With r2SCAN+rVV10, we obtain for a film of Fm-3m HfN(100) on P-3m1 HfSe2(0001) a shortest nearest-neighbor distance across the interface of 2.76 Å and an interface dipole of -2.81 eV.
Calculations on Ba3RuO6 (C2/m, monoclinic) with PBEsol yield a magnetic moment of 0.2 μB per atom.
Calculations on CaMnHf2N4 (Cmcm, orthorhombic) with HSE06 yield a theoretical band gap of 0.7 eV.
Calculations on a neutral sodium vacancy in NaBe4As3 (R-3m, rhombohedral) (32-atom cell, from the pure elements) with SCAN yield a formation enthalpy of 1.9 eV.
Calculations on Li2Au4AlSn (R-3m, rhombohedral) with r2SCAN yield a free-carrier plasma energy without interband screening of 7.23 eV, a minimum principal-axis bare plasma energy ħω_p,min of 7.11 eV, a lowest plasmon energy ħω_pl of 11.33 eV, a plasmonic quality factor −ε1/ε2 at 633 nm of 0.54, a fraction of incident sunlight absorbed by an opaque specimen of 24 % and a T_vis of a 10 nm film of 18 %.
Calculations on LiNdGeO4 (Pbcn, orthorhombic) with r2SCAN (remark: 4f levels left out) yield an energy above hull (E_hull) of 0.0 meV/atom and a D_calc of 5.80 g/cm^3.
Calculations on PtAu5 (P-62m, hexagonal) (-3% uniaxial strain along [1-100]) with r2SCAN yield a length of lattice vector a of 4.872 Å, a lattice parameter c of 4.873 Å, a D_calc of 19.15 g/cm^3, a mean nearest-neighbour (NN) spacing of 2.772 Å, a minimum first-shell coordination distance d_min of Au of 2.746 Å and a longest Au–X distance (X = first-shell neighbor) of 2.952 Å.
With r2SCAN, we obtain for Fe79Nb2Cu1Si4B14 glass (remark: a learned potential made the glass) an isochoric specific heat capacity from harmonic phonons at 500 K of 0.482 kJ/(kg K) and an isochoric specific heat capacity from harmonic phonons at 600 K of 0.490 kJ/(kg K).
With r2SCAN, we obtain for Fe5Ni2 (I4/mmm, tetragonal) (remark: the magnetic order is undecided) a largest site-resolved magnetic moment of 2.97 Bohr magnetons, a μ_0M_s of 2.19 T, a magnitude of the spin polarisation of the Fermi-level density of states of 67 % and a min(E_non-FM) − EFM of 3 meV per magnetic atom.
With r2SCAN, we obtain for Zr2Ru3In (P4/mmm, tetragonal) a free-carrier plasma energy without interband screening of 4.66 eV, a minimum principal-axis bare plasma energy ħω_p,min of 4.54 eV, a lowest plasmon energy ħω_pl of 12.49 eV, a fraction of incident sunlight absorbed by an opaque specimen of 48 %, a T_vis of a 10 nm film of 20 % and a spectral width of the indefinite-permittivity range of 0.00 eV.
With r2SCAN+rVV10, we obtain for Si0.54Al0.46O0.725N0.697 glass (remark: a learned potential made the glass) a material density of 2.989 g/cm^3, a modulus of elasticity of 180.750 GPa, a ⟨CN_cation⟩ of 4.161, a mean bond distance of 1.770 Å and an energy of formation ΔEf of -2.081 eV atom⁻¹.
Calculations on a film of Fd-3m Si(111) on Pnma BaBr2(101) with r2SCAN+rVV10 yield a shortest nearest-neighbor distance across the interface of 2.39 Å.